Ba$_{3}$SeS$_{2}$ [P$\bar{3}$m1], temperature: 300 K
functional: r²SCAN+rVV10
lattice thermal conductivity along the a axis within a single 100 nm grain: 3.2 W/m-K
lattice contribution to the thermal conductivity along b within one grain of size 100 nm: 3.2 W/m-K
phonon thermal conductivity in the c direction inside one 100 nm grain: 2.9 W/m-K

CrBaAsO$_{6}$ [P312], temperature: 600 K
functional: r²SCAN+U
lattice thermal conductivity along the a axis within a single 100 nm grain: 2.8 W/m-K
lattice contribution to the thermal conductivity along b within one grain of size 100 nm: 2.8 W/m-K
phonon thermal conductivity in the c direction inside one 100 nm grain: 1.2 W/m-K

ZnSb2O4 [P42/mbc], at 300 K
functional: r2SCAN meta-GGA
lattice thermal conductivity along the a axis within a single 100 nm grain: 1.4 W/m-K
lattice contribution to the thermal conductivity along b within one grain of size 100 nm: 1.4 W/m-K
phonon thermal conductivity in the c direction inside one 100 nm grain: 2.4 W/m-K

PtLi$_{8}$O$_{6}$ [R$\bar{3}$], temperature: 300 K
functional: r2SCAN meta-GGA
lattice thermal conductivity along the a axis within a single 100 nm grain: 3.8 W/m-K
lattice contribution to the thermal conductivity along b within one grain of size 100 nm: 3.8 W/m-K
phonon thermal conductivity in the c direction inside one 100 nm grain: 4.4 W/m-K

Sr$_{2}$MnB$_{2}$O$_{6}$ [C2/m], temperature: 600 K
functional: r²SCAN+U
lattice thermal conductivity along the a axis within a single 100 nm grain: 1.7 W/m-K
lattice contribution to the thermal conductivity along b within one grain of size 100 nm: 1.6 W/m-K
phonon thermal conductivity in the c direction inside one 100 nm grain: 1.5 W/m-K

GeSiAsP [P3m1], at 600 K
functional: r²SCAN+rVV10
lattice thermal conductivity along the a axis within a single 100 nm grain: 14 W/m-K
lattice contribution to the thermal conductivity along b within one grain of size 100 nm: 14 W/m-K
phonon thermal conductivity in the c direction inside one 100 nm grain: 0.72 W/m-K

CuOHF [P2$_{1}$/c], temperature: 300 K
functional: r²SCAN+rVV10
lattice thermal conductivity along the a axis within a single 100 nm grain: 4.1 W/m-K
lattice contribution to the thermal conductivity along b within one grain of size 100 nm: 5.6 W/m-K
phonon thermal conductivity in the c direction inside one 100 nm grain: 6.6 W/m-K

BeSnP2 [I-42d], at 600 K
functional: r2SCAN meta-GGA
lattice thermal conductivity along the a axis within a single 100 nm grain: 6.3 W/m-K
lattice contribution to the thermal conductivity along b within one grain of size 100 nm: 6.3 W/m-K
phonon thermal conductivity in the c direction inside one 100 nm grain: 5.9 W/m-K

CdSiN$_{2}$ [I$\bar{4}$2d], temperature: 600 K
functional: r2SCAN meta-GGA
lattice thermal conductivity along the a axis within a single 100 nm grain: 5.6 W/m-K
lattice contribution to the thermal conductivity along b within one grain of size 100 nm: 5.6 W/m-K
phonon thermal conductivity in the c direction inside one 100 nm grain: 5.4 W/m-K

MgIn2(BO3)2 [P-1], at 300 K
functional: r2SCAN meta-GGA
lattice thermal conductivity along the a axis within a single 100 nm grain: 4.5 W/m-K
lattice contribution to the thermal conductivity along b within one grain of size 100 nm: 2.9 W/m-K
phonon thermal conductivity in the c direction inside one 100 nm grain: 2.1 W/m-K

MgCa$_{2}$Sb$_{2}$ [Cmc2$_{1}$], temperature: 300 K
functional: r²SCAN+rVV10
lattice thermal conductivity along the a axis within a single 100 nm grain: 1.7 W/m-K
lattice contribution to the thermal conductivity along b within one grain of size 100 nm: 1.0 W/m-K
phonon thermal conductivity in the c direction inside one 100 nm grain: 1.2 W/m-K

FeZnLa$_{2}$O$_{6}$ [R$\bar{3}$], temperature: 300 K
functional: r²SCAN+U
lattice thermal conductivity along the a axis within a single 100 nm grain: 1.7 W/m-K
lattice contribution to the thermal conductivity along b within one grain of size 100 nm: 1.7 W/m-K
phonon thermal conductivity in the c direction inside one 100 nm grain: 1.9 W/m-K